Computed values

Formula & Space group & Case & Theory & Result & measured \\
\hline
(110) PbRa$_2$TeO$_6$ surface & Fm-3m, No. 225 & 6.2 Å film & r²SCAN & surface ionisation energy 5.24 eV & - \\
In$_3$LaS$_6$ & P2$_1$/m, No. 11 & - & r²SCAN & D$_{calc}$ 4.96 g/cm3; ΔE vs. competing phases 31 meV per atom; cohesive energy 4.07 eV atom⁻¹ & In3LaS6 (orthorhombic, Pbam): density = 4.1 g/cm³ (directly measured density) \\
Rb$_3$B$_6$O$_{10}$Cl & R3m, No. 160 & - & r²SCAN & heat of formation -2.54 eV atom⁻¹ & - \\
Pd$_6$Sr$_2$PTe & Pmmn, No. 59 & - & r²SCAN & principal component of the electric field gradient at the tellurium site -13.5 ×10²¹ V/m²; EFG asymmetry parameter η at the Te site 0.96 & - \\
SnCuSb & Pmn2$_1$, No. 31 & - & DFT-LDA & mean atomic volume 21.9 A^3/atom & - \\
C4H8N10O4 & P21/c & - & r2SCAN+rVV10 & bulk modulus B 24 GPa & - \\
ZrHfAs$_2$ & P6$_3$mc, No. 186 & - & r²SCAN & N_5d(E$_F$) of Hf in states/(eV·Hf atom) 0.48; N_4d(E$_F$) of Zr in states/(eV·Zr atom) 0.63; N_4s(E$_F$) of As in states/(eV·As atom) 0.003; N_4p(E$_F$) of As in states/(eV·As atom) 0.045 & - \\
wurtzite MgSe & P63mc & Se 3d core level, reference: 2H-NbSe2, in space group 194 & r²SCAN & E$_B$ measured from E$_{VBM}$ 52.64 eV; core-level binding energy shift -0.46 eV; ΔBE (initial-state contribution) -1.80 eV; final-state contribution to the core-level shift 1.34 eV & - \\
FrRb3H4 & I4/mmm & - & r2SCAN+rVV10 & energy offset between the first and second valence bands 0.17 eV & - \\
Cu2HgIn2S5 & Cm & at 300 K & r²SCAN & wavenumber below which vibrational modes carry 50% of the heat current 40 cm⁻¹; wavenumber below which vibrational modes carry 90% of the heat current 97 cm⁻¹ & - \\
Fe$_3$Ce$_2$LaGe$_9$ & Fmm2, No. 42 & - & r2SCAN+rVV10 & density of electronic states g(E) within roughly 0.4 eV on either side of the Fermi level 1.107 states/eV per atom & - \\
Sc2Te3 & Fddd & F on Te's site, site 16e at 0.38 0.12 0.12 & r2SCAN+rVV10 with HSE06 band edges & trap level E$_t$ − E$_v$ (+/0) 0.59 eV; trap depth E$_c$ − E$_t$ (+/0) 0.01 eV & - \\